DFT results

r2SCAN predicts that GdIr$_{3}$B$_{2}$ (space group P6/mmm) has a unit cell volume (6 atoms) of 80.34 Å³.
PBEsol gives Y$_{3}$InO (space group Pm-3m) a unit cell volume of 105.1 Å³ and a number of atoms in the cell of 5.
r2SCAN gives rock-salt germanium monosulfide a unit cell volume of 157.0 Å³ and a number of formula units Z of 4.
r2SCAN predicts that zinc silicon nitride (ZnSiN$_{2}$) (space group R3m) has a unit cell volume (hexagonal axes, Z = 3) of 125.8 Å³ and a volume per atom of 10.48 Å³.